Calculated properties

According to PBEsol, orthorhombic Ca2CdO3 (Immm) has a unit-cell volume (12 atoms) of 159.2 Å³.
At the HSE06 level, hexagonal Nb2Mn3Au (P6_3/mmc) shows a conventional cell volume (Z = 2) of 167.9 Å³ and a volume per atom of 13.99 Å³.
According to PBEsol, Cs3TaO4 (I-42m) has a unit cell volume (16 atoms) of 428.7 Å³.
According to r²SCAN, tetragonal Zr5Cd (P4/mmm) has a cell volume of 136.6 Å³ and a number of formula units Z of 1.
At the r²SCAN level, monoclinic MnZn4 (C2/m) shows a unit cell volume of 141.0 Å³ and a number of atoms in the cell of 10.
At the r²SCAN level, tetragonal Ba2RhH5 (I4mm) shows a unit cell volume (16 atoms) of 259.4 Å³.
According to LDA, trigonal Nb2GeSTe (P3m1) has a volume of the unit cell of 103.4 Å³ and a number of formula units Z of 1.
At the PBE level, orthorhombic PdAuSn8 (C222) shows a cell volume (Z = 2) of 520.4 Å³.